Simulation summary

[r2SCAN+rVV10] LiMgAs [F-43m]: formation energy from the elements = -0.89 eV atom⁻¹